| compound | symmetry | functional | result |
|---|---|---|---|
| Hf₃Na₄PaS₈ | R3̄m | DFT-r2SCAN | Pa-6d N(EF) per eV per Pa atom 0.30; Pa-5f N(EF) per eV per Pa atom 1.11; Hf-5d N(EF) per eV per Hf atom 0.82; S-3p N(EF) per eV per S atom 0.067 |
| GePr₅Si₂ | I4/mcm | DFT-r2SCAN | Pr-5d N(EF) per eV per Pr atom 0.83; Ge-4s N(EF) per eV per Ge atom 0.020; Ge-4p N(EF) per eV per Ge atom 0.17; Si-3p N(EF) per eV per Si atom 0.14 |
| HoIrSi | Pnma | DFT-r2SCAN | Ho-5d N(EF) per eV per Ho atom 0.37; Ir-5d N(EF) per eV per Ir atom 0.29; Si-3p N(EF) per eV per Si atom 0.21 |
| BaCu₂Sb₂ | C2/m | DFT-r2SCAN | Ba-5d N(EF) per eV per Ba atom 0.19; Cu-3d N(EF) per eV per Cu atom 0.079; Sb-5s N(EF) per eV per Sb atom 0.028; Sb-5p N(EF) per eV per Sb atom 0.37 |